Ba₄Fe₃O₇ (#44); r²SCAN+U; net moment 0.00 μB/atom
Li₂Al₂SeSCl₄ (#1); r²SCAN+rVV10; volume 23.3 Å³/atom
NbOsP(210) surface (#62); PET-MAD, on structures that it relaxed and DFT didn't (remark: on (210), nearest to Nb and Os); barrier to splitting gaseous N2 by a learned potential, which relaxed the structures 1.21 eV; barrier to splitting adsorbed N2 by a learned potential, which relaxed the structures 1.97 eV; transition-state energy for splitting N2 by a learned potential, which relaxed the structures 1.21 eV
Li₄ScTeBr₅ (#12); r2SCAN; net moment 0.00 μB/atom
LiPdGaCl6 (P-31c); PBEsol; volume 19.5 Å³/atom
PdPb₂(110) surface (#140); r²SCAN+rVV10; surface energy 0.68 J/m2
lanthanum hexaboride (#221), at 10 GPa; PBEsol; density of states within about 0.2 eV of the Fermi level 0.120 states/eV per atom
silver diphosphide (#14); r2SCAN; density 4.96 g/cm³; energy above competing phases 0 meV/atom; cohesive energy 3.26 eV/atom; vs experiment: density 5.01 g/cm³
o-B₆Se; r²SCAN+rVV10; density 3.60 g/cm³; energy above competing phases -97 meV/atom; cohesive energy 5.98 eV/atom
Ba₂SbH (#122); PBE; density 4.82 g/cm³; energy above competing phases 165 meV/atom; cohesive energy 2.87 eV/atom
rock-salt barium telluride, under biaxial strain of +2% in the (001) plane; HSEsol; calculated band gap 2.23 eV
ordered Hf₀.₅Zr₀.₅O₂ (#115); GW (G0W0@LDA); calculated smallest direct gap 6.266 eV